Calculated properties

At the r²SCAN level, Mg$_2$GaO$_2$(BO$_3$) (No. 55) shows a Ga rms vibrational amplitude per axis at 0 K of 3.6 pm and a Ga rms vibrational amplitude per axis at 300 K of 6.1 pm.

At the r²SCAN level, Cu2CdGeS4 (I-42m) shows a Cd rms vibrational amplitude per axis at 0 K of 4.6 pm and a Cd rms vibrational amplitude per axis at 300 K of 12.1 pm.

At the r²SCAN level, ilmenite-type magnesium metatitanate shows an O rms vibrational amplitude per axis at 0 K of 5.2 pm, an O rms vibrational amplitude per axis at 300 K of 7.0 pm, a Mg rms vibrational amplitude per axis at 0 K of 5.0 pm, a Mg rms vibrational amplitude per axis at 300 K of 7.1 pm, a Ti rms vibrational amplitude per axis at 0 K of 3.8 pm and a Ti rms vibrational amplitude per axis at 300 K of 6.0 pm.

According to r²SCAN, wurtzite cadmium telluride has a Cd rms vibrational amplitude per axis at 0 K of 4.9 pm, a Cd rms vibrational amplitude per axis at 300 K of 16.0 pm, a Te rms vibrational amplitude per axis at 0 K of 4.3 pm and a Te rms vibrational amplitude per axis at 300 K of 13.9 pm.

According to r²SCAN, Be$_2$SnSiP$_4$ (No. 82) has a Be rms vibrational amplitude per axis at 0 K of 6.7 pm, a Be rms vibrational amplitude per axis at 300 K of 8.8 pm, a Si rms vibrational amplitude per axis at 0 K of 4.7 pm, a Si rms vibrational amplitude per axis at 300 K of 7.3 pm, a P rms vibrational amplitude per axis at 0 K of 4.7 pm and a P rms vibrational amplitude per axis at 300 K of 7.4 pm.

At the r²SCAN level, SrCaZnAs$_2$ (No. 36) shows a Sr rms vibrational amplitude per axis at 0 K of 4.6 pm and a Sr rms vibrational amplitude per axis at 300 K of 11.0 pm.

According to r²SCAN, Al$_5$P$_3$Se$_3$ (No. 25) has an Al rms vibrational amplitude per axis at 0 K of 5.2 pm, an Al rms vibrational amplitude per axis at 300 K of 9.1 pm, a P rms vibrational amplitude per axis at 0 K of 4.8 pm, a P rms vibrational amplitude per axis at 300 K of 8.3 pm, a Se rms vibrational amplitude per axis at 0 K of 4.4 pm and a Se rms vibrational amplitude per axis at 300 K of 9.8 pm.